DFT results

| crystal | symmetry | method | result |
|---|---|---|---|
| tetragonal barium magnesium silicide (BaMg2Si2) | I4/mmm | SevenNet-l3i5 (machine-learned potential) | cell volume V 240.7 Å³; number of atoms in the cell 10 |
| trigonal TaPt2SSe5 | P3m1 | HSE06+D3(BJ) | unit cell volume 177.0 Å³; number of formula units Z 1 |
| tetragonal barium thallium niobium oxide (Ba2TlNbO6) | I4/m | PBEsol | unit cell volume (20 atoms) 294.1 Å³ |
| hexagonal calcium manganese iron phosphide (CaMn3Fe3P4) | P-6m2 | r²SCAN | volume of the unit cell 147.1 Å³; number of atoms in the cell 11; volume per atom 13.37 Å³ |
| trigonal PbSbAsO6 | P312 | PBE | unit cell volume 128.2 Å³; number of formula units Z 1 |
| rhombohedral magnesium aluminum antimonide (Mg4AlSb) | R-3m | PBEsol | conventional cell volume (hexagonal axes) 450.2 Å³; number of formula units Z 3; volume per atom 25.01 Å³ |
| monoclinic ordered HgSe0.5Te0.5 | C2 | Stillinger-Weber (force field) | cell volume V (32 atoms) 986.7 Å³ |
| NiCo2SnO6 | Pc | r2SCAN+U+rVV10 | unit cell volume (Z = 2) 188.8 Å³ |